Simulation summary

Crystal & Symmetry & System & Functional & Remark & Result \\
\hline
LaZnPO & P4/nmm & N on O's site, in the growth that favours it most & r²SCAN with HSE06 band edges & - & E$_f$(q = 0, E$_F$ = E$_{VBM}$) 1.56 eV; E$_f$(q = -1, E$_F$ = E$_{VBM}$) 1.58 eV \\
monoclinic Sr$_9$Cu$_2$Zn$_4$O$_{14}$ & C2/m, no. 12 & Sr-site Li (Li$_{\mathrm{Sr}}$), 4i site, fractional coordinates 0.19, 0, 0.07, growth regime where this defect forms most readily & r²SCAN with HSE06 band edges & further charges may be stable & E$_f$(q = +1, E$_F$ = E$_{VBM}$) 2.32 eV; E$_f$(q = 0, E$_F$ = E$_{VBM}$) 1.47 eV; E$_f$(q = -1, E$_F$ = E$_{VBM}$) 2.60 eV \\
Tb3WO6(BO3) & P63 & Ce on Tb's site, in the growth that favours it most & r²SCAN with HSE06 band edges & further charges may be stable & E$_f$(q = +1, E$_F$ = E$_{VBM}$) -2.96 eV; E$_f$(q = 0, E$_F$ = E$_{VBM}$) 0.05 eV \\
tetragonal BaGaAlTe$_4$ & P4/nbm, no. 125 & Te-site N (N$_{\mathrm{Te}}$), at the chemical potential limit most favorable to the defect & r²SCAN+rVV10 with HSE06 band edges & further charges may be stable & E$_f$(q = 0, E$_F$ = E$_{VBM}$) 4.09 eV; E$_f$(q = -1, E$_F$ = E$_{VBM}$) 4.56 eV \\